Simulation summary

Li2FeF5 (space group C2/c) (at 300 K) was studied in r²SCAN+U, where its phonon frequency below which 50% of the heat is carried for a grain size of 100 nm equals 73 cm-1 and its phonon frequency below which 90% of the heat is carried for a grain size of 100 nm equals 310 cm-1.
InGaZnO4 (space group R3m) (+1.5% shear strain between [11-20] and [1-100]) was studied in mBJ (remark: doubtful), where its hole effective mass m_h* harmonically averaged over directions equals 1.803 m₀.
Within r2SCAN meta-GGA, Cu₃InO₆ (space group R-3m) is found to have an E_form of -0.70 eV/atom.
Within r2SCAN meta-GGA, Pd₃Zn₂In (space group P4/mmm) is found to have a minimum Pd–Zn interatomic distance of 2.63 Å and a minimum Pd–In interatomic distance of 2.84 Å.
V_Ca⁰ in CaPtCd₂ (space group Cmcm) was studied in r2SCAN meta-GGA, where its vacancy-induced Δμ_tot equals 0.00 μ_B.
CaIrSb (space group Pnma) was studied in r2SCAN meta-GGA, where its real part of the relative permittivity at 633 nm equals -1.2 and its ε_2 at 633 nm equals 9.2.
Within HSE06 hybrid DFT, Si_Ga-Fe_Ga in wurtzite GaN is found to have an E_bind ((Fe_Ga-Si_Ga)¹⁺ from Fe_Ga⁰ + Si_Ga¹⁺, positive = bound) of 0.03 eV and an E_bind ((Fe_Ga-Si_Ga)⁰ from Fe_Ga¹⁻ + Si_Ga¹⁺, positive = bound) of 0.60 eV.
Within r2SCAN meta-GGA, ScCoAl (space group Cmcm) is found to have an E_form of -0.46 eV/atom.
Within r2SCAN meta-GGA, the (100) surface of Ta4Ga2C (space group Pbam) (3.6 Å film) is found to have a work function Φ of 4.15 eV.
Within r2SCAN meta-GGA, La₂YGa (space group P4/mmm) is found to have a theoretical density of 6.288 g/cm³, a ⟨d_NN⟩ of 3.362 Å, a lattice parameter a of 4.755 Å, a lattice parameter c of 5.097 Å and a mean distance between the gallium site and the 12 closest atoms of 3.444 Å.
Within r2SCAN meta-GGA, CuMnCr4Se8 (space group F-43m) (remark: without LO-TO splitting) is found to have a highest phonon wavenumber at q = 0 (without LO–TO splitting) of 275 cm-1.
Mg₁₄NiFeO₁₆ (space group P4/mmm) was studied in r²SCAN+U, where its c-axis electron effective mass equals 49 m₀.